Ba2BiSbO6 [R-3]
functional: HSE06
cell volume V (hexagonal axes): 468.9 Å³
number of formula units Z: 3

orthorhombic LuRhGe [Pnma, no. 62]
functional: r2SCAN+rVV10
cell volume V (12 atoms): 211.0 Å³

trigonal ScGaAl2O6 [P-3m1, no. 164]
functional: LDA
cell volume V (10 atoms): 96.92 Å³
volume per atom: 9.692 Å³

Hf2SnGeO8 [C222]
functional: PBEsol
cell volume V (24 atoms): 314.0 Å³

LaCuS2 [Pmma]
functional: PBEsol0
cell volume V (8 atoms): 192.4 Å³
volume per atom: 24.05 Å³

cubic MgPtGe [F-43m, no. 216]
functional: r2SCAN
cell volume V: 220.3 Å³
number of formula units Z: 4

rhombohedral CsNO3 [R32, no. 155]
functional: PBEsol
cell volume V (hexagonal axes, Z = 3): 340.5 Å³

monoclinic NaLiMg4In2Se8 [Pm, no. 6]
functional: PET-OMAD-S (machine-learned potential)
cell volume V (16 atoms): 432.8 Å³

HfTiBr5I [Cm]
functional: rVV10
remark: doubtful
cell volume V: 494.9 Å³
number of atoms in the cell: 16
volume per atom: 30.93 Å³

BGaP2 [R3m]
functional: PET-OMat-S (machine-learned potential)
cell volume V (hexagonal axes, Z = 3): 192.7 Å³

monoclinic KBC2O6 [C2, no. 5]
functional: r2SCAN
cell volume V: 241.6 Å³
number of formula units Z: 2
volume per atom: 12.08 Å³

monoclinic Ag2Au4Ga3Al3O12 [Pc, no. 7]
functional: HSE06
cell volume V: 675.8 Å³
number of formula units Z: 2